Calculated properties

| Compound | Symmetry | Case | Method | Remark | Result |
|---|---|---|---|---|---|
| BaZnSn4 | Cmcm | - | DFT-r2SCAN | - | g(EF) 0.39 per eV per atom |
| EuFe2P2 | No. 139 | - | DFT-r2SCAN | - | G 48.4 GPa; tensile modulus 117 GPa; Poisson ratio 0.21; ρ 6.52 g cm⁻³; bulk modulus −V(∂P/∂V) 64.1 GPa; universal anisotropy 0.90 |
| interface of SrHfO3 with SrZrO3, coherently strained to (001)-oriented SrHfO3 | - | - | a dielectric-dependent hybrid + SOC | this method failed a lab check: barrier for electrons | conduction band offset ΔEc (positive if lower in SrHfO3) -0.536 eV |
| YCu2Ge2 | No. 139 | (103) surface plane | the study of adsorption in HSE06 (starting from r²SCAN's structures) | - | hydrogen adsorption energy calculated with the HSE06 hybrid functional -0.258 eV |
| Ba3Sc2WO9 | No. 164 | negative charge carriers (e⁻) | r²SCAN + SOC | - | thermopower at 600 K for a doping level of 1e+18 cm⁻³ -733 uV/K; thermopower at 600 K for a doping level of 1e+19 cm⁻³ -535 uV/K; thermopower at 600 K for a doping level of 1e+20 cm⁻³ -342 uV/K; thermopower at 600 K for a doping level of 1e+21 cm⁻³ -158 uV/K |
| Y2BiO2(103)/TiSi2(010) (Fddd) stack, fit 3 | - | - | r²SCAN+rVV10 | - | ideal work of separation 1.39 J m⁻²; shortest nearest-neighbour distance across the interface 1.98 Å; contact potential difference (CPD) -0.906 eV |
| NaVBr6 | F-43m | - | HSEsol | - | computed minimum direct energy gap 1.141 eV; median energy of optical excitations 2.225 eV |
| CaRh2Ge2 | I4/mmm | (001) surface, ending in Ge over 2 Rh and, on the other side, ending in Ca over Ge | DFT-r2SCAN | - | average surface energy of the two slab faces 1.05 J m⁻²; average tensile surface stress (τ11 + τ22)/2 0.2 N/m |
| Fe3Ni6Zn | No. 11 | - | DFT-r2SCAN | - | computed bandgap 0.0 eV |
| I41/a BaWO4(101) on P63/m Si3N4(11-20) | - | - | r²SCAN+rVV10 with HSE06 band edges | - | valence band offset ΔEv (positive if lower in Si3N4) -2.90 eV; conduction band offset ΔEc (positive if lower in Si3N4) -2.48 eV |
| RhSi(100)/Ag2BaSnSe4(001) interface | - | - | r²SCAN+rVV10 with HSE06 band edges | this method failed a lab check: a barrier's change between two metals on one substrate | Ec − EF at the interface 0.78 eV; EF − Ev at the interface 0.09 eV |
| Cu2MgSiSe4 | Pmn21 | Al on Mg's site, in the growth that favours it most | r²SCAN with HSE06 band edges | - | E_form (EF at midgap) 0.97 eV |
| AgNpBr5 | No. 15 | - | DFT-HSE06 | - | computed Eg^dir 2.39 eV |
| Ti3NiO | No. 63 | - | DFT-r2SCAN | - | O quadrupolar coupling constant CQ (absolute value) 0.610 MHz; highest O NQR frequency 0.169 MHz |
| TmCrB4 | No. 55 | - | DFT-r2SCAN | - | Tm 5d electron count per atom (filled states) 2.1; centroid of the occupied Tm 5d PDOS (EF = 0) -4.21 eV; Cr 3d electron count per atom (filled states) 5.0; centroid of the occupied Cr 3d PDOS (EF = 0) -2.66 eV; B 2p electron count per atom (filled states) 2.5; centroid of the occupied B 2p PDOS (EF = 0) -4.55 eV |
| AgCuGa2Te2Se2 | No. 5 | Si dopant on a Ga site (Si_Ga), 2a (0, 0.51, 0), allowed μi giving the lowest defect ΔHf | r²SCAN+rVV10 with HSE06 band edges | - | E_form (EF at midgap) 0.57 eV |